Simulation summary

Compound; Symmetry; System; Functional; Remark; Result
monoclinic Ac3MnGa2O9; C2/m; -; r2SCAN+U; -; "energy above hull (E_hull) 19 meV per atom; crystallographic density Dx 9.09 g/cm^3; heat of formation with spin-orbit effects included -3.016 eV per atom"
monoclinic SrNi2; C2/m; -; r2SCAN meta-GGA; -; elastic tensor component C46 10.8 GPa
BaCu2O2; I41/amd; La on Ba's site; DD-RSH-CAM; further charges may be stable; "(+/0) donor level above the valence band 3.49 eV; (+/0) donor level below the conduction band 0.02 eV"
arsenene on Sb2Te3; -; -; r2SCAN+rVV10 with HSE06 band edges; this method failed a lab check: barrier for holes; Ev(Sb2Te3) - Ev(arsenene) 0.463 eV
rhombohedral BaCa2Cu2Si2; R-3m; on the lattice of BaCa2Cu2Ga2; DFT (PBEsol); -; calculated band gap 0.00 eV
cubic MgS; F-43m; -; r2SCAN meta-GGA; signs depend on the cell's orientation; second-order nonlinear coefficient d14 1.40 pm/V
tetragonal (NH4)2CuCl4·2H2O; P42/mnm; -; r2SCAN+rVV10; -; ΔEf -0.82 eV per atom
tetragonal La10Se19; P42/n; Vac_Se, site 8g at 0.07 0.61 0.75; r2SCAN+rVV10 with HSE06 band edges; further charges may be stable; "no-phonon line energy for electron trapping by the defect in charge state +2 0.59 eV; reorganization energy for electron capture by the q = +2 defect 0.69 eV; average phonon energy for electron capture in charge state +2 8 meV; lower bound to the Huang-Rhys S factor for electron capture at a centre in charge state +2 84.0; classical electron capture barrier ΔEb (initial charge +2) 0.00 eV"
rhombohedral Ta2CrCo3; R-3m; -; r2SCAN meta-GGA; -; "magnitude of the Cr quadrupole coupling constant 6.73 MHz; highest-frequency Cr NQR line 3.36 MHz; Vzz(Co) -5.22 ×10²¹ V/m²; asymmetry parameter of the electric field gradient at Co 0.08; magnitude of the Co quadrupole coupling constant 53.0 MHz; highest-frequency Co NQR line 11.3 MHz"
tetragonal Al4AsSe3; I4/mmm; on the lattice of Al4AsS3; HSE06 hybrid DFT; without LO-TO splitting; highest-frequency Γ mode without LO–TO splitting 298 1/cm
hexagonal Mo9Se11; P63/m; at 300 K; r2SCAN meta-GGA; -; "median mean free path of heat-carrying phonons 61 nm; median vg of heat-carrying phonons 1.9 km s⁻¹; median heat-carrier lifetime 28 ps"
orthorhombic Sc3Zn4Ga4; Immm; -; r2SCAN meta-GGA; -; "elastic tensor component C44 41.6 GPa; elastic tensor component C55 72.7 GPa; elastic tensor component C66 68.9 GPa"
Gd2H4S; R-3m; -; r2SCAN shifted to the HSE06 gap; -; "calculated excess of the optical onset over the energy gap 0.18 eV; direct absorption edge (α = 10 μm⁻¹) 2.27 eV; direct-transition absorption coefficient α(589 nm) 0.00 per μm; η_max of an ideal 0.5 μm thick solar cell (direct transitions only) 16.4 %"
tetragonal NbP(001)/triclinic HfZrO4(001) [baddeleyite (001)] junction; -; -; r2SCAN+rVV10; -; minimum distance across the interface d_min 2.08 Å
rhombohedral KNbO3; R3m; -0.5% biaxial strain in the (10-10) plane; DFT (PBEsol); -; "strain energy 0.370 meV per atom; average in-plane stress (tensile positive) -0.833 GPa"
low quartz (SiO2); -; B_Si; r2SCAN, against HSE06's band edges; -; "deepest defect level measured from the nearest band edge 2.92 eV; acceptor ionization energy ΔEA from the valence band edge 2.92 eV; classical capture barrier height in the configuration coordinate diagram 1.80 eV; acceptor-related photoluminescence band maximum ħω_max 3.32 eV"